| Compound | Symmetry | System | Method | Result |
|---|---|---|---|---|
| ScBeYO₄ | Pnma | gap: HSE06, wavelength: 589, thickness: 500 | r2SCAN with independent particles and HSE06's gap | spread of the onset of absorption between polarisations 0.13 eV; absorption coefficient at 589 nm 0.00 per μm; limiting solar efficiency of a film 500 nm thick 0.0 %; electronic permittivity by independent particles 3.47; Abbe number 49.5 |
| GeAs₂S | Pmmn | - | r2SCAN+D4 with independent particles and HSE06's gap | spread of the onset of absorption between polarisations 1.04 eV |
| Mg₂Li₂S₃ | R3̄m | gap: HSE06, wavelength: 589, thickness: 500 | r2SCAN with independent particles and HSE06's gap | spread of the onset of absorption between polarisations 0.10 eV; absorption coefficient at 589 nm 0.00 per μm; electronic permittivity by independent particles 4.61; Abbe number 24.2 |
| AgPdMoCl6 | C2/m | gap: HSE06, wavelength: 589, thickness: 500 | r2SCAN+U+rVV10 with independent particles and HSE06's gap | spread of the onset of absorption between polarisations 0.03 eV; absorption coefficient at 589 nm 9.82 per μm; limiting solar efficiency of a film 500 nm thick 20.1 %; electronic permittivity by independent particles 5.75 |
| LiGe₂N₃ | Cmc2₁ | gap: HSE06, wavelength: 589, thickness: 500 | r2SCAN with independent particles and HSE06's gap | spread of the onset of absorption between polarisations 1.03 eV; absorption coefficient at 589 nm 0.00 per μm; limiting solar efficiency of a film 500 nm thick 5.9 %; electronic permittivity by independent particles 4.68 |